DFT results

| Compound | Symmetry | Case | Theory | Remark | Result |
|---|---|---|---|---|---|
| cubic ScMoF6 | #225 | - | r2SCAN+U | - | calculated smallest valence-to-conduction band separation at the same k-point 4.32 eV |
| monoclinic ordered In0.5AlGa0.5O3 | #8 | - | GGA-PBEsol | - | atomic volume 10.8 Å^3/atom |
| monoclinic Sc2Hf | #8 | - | r²SCAN | - | D(E_F) with spin-orbit interaction 0.83 per eV per atom; cohesive energy with SOC 4.64 eV atom⁻¹ |
| orthorhombic ordered LaGa0.75Al0.25 | #25 | - | r²SCAN | - | d(log moment)/d(log volume) 0.40; bulk modulus B 47.2 GPa |
| monoclinic ordered Cu2HgGeTe1.5S2.5 | #6 | - | WC | doubtful: it includes the strain energy of another functional's geometry | formation energy from the elements -0.21 eV atom⁻¹ |
| Ba6Rh2PdAu | R3 | - | r²SCAN | - | atomic volume 38.9 Å^3/atom |
| tetragonal Zr2Pt2GaBi | #122 | C_{Bi} defect | r2SCAN with HSE06 band edges | - | acceptor level (-1/0) above E_v 0.04 eV; acceptor level (-1/0) below E_c 1.21 eV |
| monoclinic Ni2Pd5Te | #12 | double counting: fixed, bands: pbesol, kelvin: 600 | PBEsol+DMFT at 600 K with a fixed double counting | - | DMFT magnetic-ion character of the band-edge states (lesser of the two edge values, 0 if there is no gap or a broad band defines it) 0.00 % |
| orthorhombic Sr2LaGaO5 | #69 | Zr_{La} defect | HSE | - | transition level (-1/+1) above E_v 3.99 eV; transition level (-1/+1) below E_c 1.00 eV |
| trigonal ordered Pb2MgSe2.5Te0.5 | #164 | fixed Pb4Cd2Se5Te cell | r²SCAN | - | Voigt–Reuss–Hill shear modulus 26.86 GPa; E_Hill 67.97 GPa; elastic constant C11 77.67 GPa; elastic constant C12 31.21 GPa; elastic constant C13 34.10 GPa |
| tetragonal NaAg2PS4 | #121 | - | HSE | - | hole effective mass (harmonic mean over directions) 0.725 mₑ |
| hexagonal ordered Hf2Se0.5S0.5 | #187 | neutral v_{S} defect, 24-atom cell, μ_i = μ_i(pure element) | r²SCAN | - | E_f 4.68 eV |
| tetragonal KLi2AsSe4 | #121 | Ba_{K} defect, at the allowed chemical potentials that minimize its formation energy | r2SCAN+rVV10 with HSE06 band edges | further charges may be stable | defect formation energy E^f for a mid-gap Fermi level 0.10 eV |
| monoclinic Mg2Pt3O8 | #12 | p-type conduction | HSE06 with spin–orbit coupling | - | S at carrier concentration 1e+18 cm⁻³ and T = 900 K 786 uV/K; S at carrier concentration 1e+19 cm⁻³ and T = 900 K 588 uV/K; S at carrier concentration 1e+20 cm⁻³ and T = 900 K 390 uV/K; S at carrier concentration 1e+21 cm⁻³ and T = 900 K 199 uV/K |
| rock-salt YP | - | (110) surface plane, terminated by a half-occupied layer of YP over YP | r²SCAN | - | surface relaxation Δz of the outer Y atoms (relative to the slab center, outward positive) -0.24 angstrom; surface relaxation Δz of the outer P atoms (relative to the slab center, outward positive) -0.05 angstrom |
| R-3m LaCuO2(01-12) on R-3m AgScO2(11-20) | - | - | r2SCAN+rVV10 with HSE06 band edges | - | valence band offset ΔE_v (positive if lower in AgScO2) 0.09 eV; conduction band offset ΔE_c (positive if lower in AgScO2) 0.39 eV |
| monoclinic K2NaAcBr6 | #14 | - | r2SCAN+rVV10 | - | E_hull 56 meV atom⁻¹; cohesive energy per atom 3.64 eV atom⁻¹; theoretical density 3.87 g/cm³; ΔE_f with SOC -2.065 eV atom⁻¹ |
| orthorhombic Lu2PuO6 | #71 | - | r²SCAN | - | total magnetic moment per atom 0.00 μB/atom |
| Sr3Mn2O5Cl2 | I4/mmm | - | r2SCAN+U | - | reflectance dip wavelength 400 nm; reflectance at the dip minimum 5 % |
| triclinic Ag16Hg8CoSi7O32 | #1 | - | r²SCAN | - | total magnetic moment per atom 0.00 μB/atom |
| Y3Al2Ge4 | C2/m | - | r²SCAN | - | mean Bader effective charge Q_B of Y 1.64 e; mean Bader effective charge Q_B of Al 1.49 e; mean Bader effective charge Q_B of Ge -1.98 e |
| CrB-type YSi | Cmcm | -1.5% uniaxial strain along [010] | optPBE-vdW | - | lowest zone-centre optic mode frequency (negative when imaginary) 146.1 cm-1 |
| cubic Sr4NiFe3O12 | #229 | - | r2SCAN+U | - | L* (CIELAB colour) 57; CIELAB a* -1; CIELAB yellow-blue coordinate b* -22; metric chroma C*_ab 22 |
| rhombohedral ordered MgIn1.5Ga0.5O4 | #166 | - | LDA | - | hole effective mass (harmonic mean over directions) 1.308 mₑ |